{"formula": "HoBiSe", "sg": "P4/nmm", "xc": "r2SCAN meta-GGA", "enthalpy of formation [eV/atom]": -1.35}
{"formula": "Li4Ni3Mn3O10", "sg": "P-1", "xc": "r2SCAN+rVV10", "enthalpy of formation [eV/atom]": -1.93}